SrLaNi2P2 (P-3m1) by DFT (r2SCAN) → CIE L* 72, colour parameter a* 5, color parameter b* 17, CIELAB chroma C* 18
YAu2Si2 (I4/mmm) by DFT (r2SCAN) → CIE L* 76, colour parameter a* -2, color parameter b* -1, CIELAB chroma C* 2
Nb2 Sn1 Ta1 (P4/mmm, No. 123) by DFT (r2SCAN) → CIE L* 78, colour parameter a* 1, color parameter b* -1, CIELAB chroma C* 1
La3 Pd4 Zn7 (C2/m, No. 12) by DFT (r2SCAN) → CIE L* 82, colour parameter a* -1, color parameter b* 9, CIELAB chroma C* 9
Ir1 Pt2 Zn3 (Cmmm, No. 65) by DFT (r2SCAN) → CIE L* 80, colour parameter a* 0.00, color parameter b* 4, CIELAB chroma C* 4
Al1 Ga8 (I4/mmm, No. 139) by DFT (r2SCAN) → CIE L* 97, colour parameter a* -1, color parameter b* -1, CIELAB chroma C* 1
Ir2 La3 O1 (C2/c, No. 15) by DFT (r2SCAN) → CIE L* 71, colour parameter a* 2, color parameter b* -3, CIELAB chroma C* 3
RhIrO4 (Cmmm) by DFT (r2SCAN) → CIE L* 54, colour parameter a* 7, color parameter b* -10, CIELAB chroma C* 13
HfPd2Ga2 (Pmmn) by DFT (r2SCAN) → CIE L* 78, colour parameter a* -2, color parameter b* 8, CIELAB chroma C* 8
Ga1 Tb1 (Cmcm, No. 63) by DFT (r2SCAN) → CIE L* 72, colour parameter a* 0.00, color parameter b* 6, CIELAB chroma C* 6
Y2PTe (R3m) by r²SCAN+rVV10 → CIE L* 64, colour parameter a* 6, color parameter b* 3, CIELAB chroma C* 7
Al1 Ca2 Cu2 (C2/c, No. 15) by DFT (r2SCAN) → CIE L* 87, colour parameter a* -1, color parameter b* 3, CIELAB chroma C* 4
hexagonal Pt₂Si by DFT (r2SCAN) → CIE L* 81, colour parameter a* -2, color parameter b* 3, CIELAB chroma C* 4
As3 F1 La4 (Cmmm, No. 65) by r²SCAN+rVV10 → CIE L* 60, colour parameter a* -4, color parameter b* -1, CIELAB chroma C* 4
TaNiIr (Cmcm) by DFT (r2SCAN) → CIE L* 77, colour parameter a* 2, color parameter b* -1, CIELAB chroma C* 2
Ag2 La2 Zn3 (C2/m, No. 12) by DFT (r2SCAN) → CIE L* 82, colour parameter a* 1, color parameter b* 2, CIELAB chroma C* 2
BiSbTe (Pnma) by r²SCAN+rVV10 → CIE L* 79, colour parameter a* 1, color parameter b* -1, CIELAB chroma C* 1
Ba1 In4 Ni1 (Pmma, No. 51) by DFT (r2SCAN) → CIE L* 82, colour parameter a* 1, color parameter b* 2, CIELAB chroma C* 2
Ca1 Ga3 La5 (P6₃/mcm, No. 193) by DFT (r2SCAN) → CIE L* 82, colour parameter a* 1, color parameter b* 0.00, CIELAB chroma C* 1
Al12 La4 Pd1 (Im-3m, No. 229) by DFT (r2SCAN) → CIE L* 83, colour parameter a* -3, color parameter b* 0.00, CIELAB chroma C* 3
LaCu2GaP (I4mm) by DFT (r2SCAN) → CIE L* 74, colour parameter a* 1, color parameter b* -4, CIELAB chroma C* 4
ordered Hf₀.₅Ti₁.₅N (Amm2, No. 38) by DFT (r2SCAN) → CIE L* 75, colour parameter a* -1, color parameter b* 1, CIELAB chroma C* 1
La1 Ni9 Si4 (I4/mcm, No. 140) by DFT (r2SCAN) → CIE L* 76, colour parameter a* -1, color parameter b* 5, CIELAB chroma C* 5
Cu1 La5 (P4/mmm, No. 123) by DFT (r2SCAN) → CIE L* 83, colour parameter a* 0.00, color parameter b* -3, CIELAB chroma C* 3
Sc2Cu7 (R-3m) by DFT (r2SCAN) → CIE L* 79, colour parameter a* 2, color parameter b* 9, CIELAB chroma C* 9
La1 Mg2 Ni9 (R-3m, No. 166) by DFT (r2SCAN) → CIE L* 83, colour parameter a* -1, color parameter b* 3, CIELAB chroma C* 4
Ag3 In2 Mg3 (Pmmn, No. 59) by DFT (r2SCAN) → CIE L* 90, colour parameter a* -1, color parameter b* -2, CIELAB chroma C* 2
Mg5Au6Ge (Cmmm) by DFT (r2SCAN) → CIE L* 91, colour parameter a* 1, color parameter b* 0.00, CIELAB chroma C* 1
YNiRu2Ga4 (R-3m) by DFT (r2SCAN) → CIE L* 78, colour parameter a* 3, color parameter b* 0.00, CIELAB chroma C* 3
La1 P2 Pd2 (P4/nmm, No. 129) by DFT (r2SCAN) → CIE L* 71, colour parameter a* -2, color parameter b* 0.00, CIELAB chroma C* 2
Ca2Au3Zn5 (P-4m2) by DFT (r2SCAN) → CIE L* 89, colour parameter a* -3, color parameter b* 10, CIELAB chroma C* 10
Ba1 Ca2 In1 Rh1 (P4/mmm, No. 123) by DFT (r2SCAN) → CIE L* 72, colour parameter a* 1, color parameter b* 5, CIELAB chroma C* 5